PET-OMat-S (machine-learned potential) gives Re2Ba6N6O (R-3, #148) a unit cell volume (hexagonal axes, 45 atoms) of 1035 Å³ and a volume per atom of 23.01 Å³. DFT-LDA gives chalcopyrite magnesium silicon nitride a cell volume V of 166.4 Å³ and a number of formula units Z of 4. PET-OMat-S (machine-learned potential) gives WTaGe (P-62m, #189) a volume of the conventional unit cell (9 atoms) of 146.0 Å³. r2SCAN+rVV10 gives rubidium hexachloroantimonate(V) (RbSbCl6) (C2/c, #15) a cell volume V of 874.9 Å³, a number of formula units Z of 4 and a volume per atom of 27.34 Å³. GGA-PBEsol predicts that Sr2SeTe (R-3m, #166) has a volume of the unit cell (hexagonal axes, 12 atoms) of 395.0 Å³. DFT-LDA predicts that Zn2PI (P3m1, #156) has a unit cell volume of 96.81 Å³, a number of atoms in the cell of 4 and a volume per atom of 24.20 Å³. GGA-PBEsol gives FeKO6Cl (P312, #149) a unit cell volume of 114.4 Å³ and a number of atoms in the cell of 9. r2SCAN meta-GGA predicts that Bi2GdO4I (P4/mmm, #123) has a unit cell volume (8 atoms) of 150.3 Å³ and a volume per atom of 18.79 Å³.